AlGe in #44 / DFT-r2SCAN / unscreened Drude plasma frequency ħω_p: 5.65 eV / smallest principal value of unscreened ħω_p: 1.85 eV / lowest plasmon frequency: 15.20 eV / fraction of incident sunlight absorbed by an opaque specimen: 48 % / fraction of daylight transmitted by a 10-nm-thick film: 39 % / spectral extent of optical hyperbolicity: 1.60 eV
NpMn2 in #227 / DFT-r2SCAN / unscreened Drude plasma frequency ħω_p: 2.87 eV / lowest plasmon frequency: 10.18 eV / quasi-static Q_LSPR (−ε1/ε2) at 633 nm: 0.54 / fraction of incident sunlight absorbed by an opaque specimen: 36 % / fraction of daylight transmitted by a 10-nm-thick film: 20 % / avg. Im ε_inter for λ from 800 to 2500 nm: 51